amorphous Si66B34 at 2.258 g/cm³ by r2SCAN+rVV10 (remark: a learned potential made the glass; this method failed its lab check; its conductivities tend to be low) → κAF at 600 K 0.771 W/(m K)
cubic Na2SrOsO6 (#225) by HSE06 (remark: doubtful) → harmonic mean of the directional hole effective masses 2.822 m₀
triclinic In5Ga7 (#1) by r2SCAN → second-order elastic constant C45 -4.8 GPa, second-order elastic constant C46 1.5 GPa, second-order elastic constant C56 2.9 GPa
monoclinic TeSe5 (#5), V_Te center by r2SCAN+rVV10 with HSE06 band edges (remark: further charges may be stable; From another starting structure this defect rearranged the whole cell, so a lower form exists, its energies are upper limits, and its levels may be wrong) → number of unpaired spins in charge state +2 0.00, number of unpaired spins in charge state +1 1, number of unpaired spins in charge state -1 1, number of unpaired spins in charge state -2 0.00
Fm-3m ThGe(100) on Cmcm NaAlF4(010) by r2SCAN+rVV10 → smallest cross-interface atomic separation 2.98 Å, interface dipole potential 1.21 eV
tetragonal CaPd2P2 (#139) by r2SCAN → imaginary part of the interband dielectric function at 3 eV 6.6, imaginary part of the interband dielectric function at 5 eV 6.5
rhombohedral RbTl2HoCl6 (#146) by r2SCAN+rVV10 (remark: 4f levels left out) → energy above the hull (EAH) 50 meV/atom, mass per unit volume 4.49 g cm⁻³
monoclinic NaFe2I8 (#12) by r2SCAN+U+rVV10 → avg. Bader vol. (Na) 9.9 Å3, avg. Bader vol. (Fe) 13.9 Å3, avg. Bader vol. (I) 49.2 Å3
monoclinic PdAu2Ga4 (#12) by r2SCAN → smallest gallium–gallium separation d_min 2.54 Å, minimum Pd–Ga interatomic distance 2.55 Å, minimum Au–Ga interatomic distance 2.56 Å
rhombohedral Tl2MoI6 (#148) by r2SCAN+U+rVV10 → calculated energy gap Eg in the insulating spin channel 3.06 eV
hexagonal Ce2Zn6Ge3 (#189) by r2SCAN → volume-normalized absorption cross section of a small nanosphere in water (400–700 nm) 9.0 μm²/μm³, volume-normalized absorption cross section of a small nanosphere in water (700–1350 nm) 2.6 μm²/μm³
monoclinic Mn5SnCl12 (#12) by HSE06 → calculated band gap Eg 4.0 eV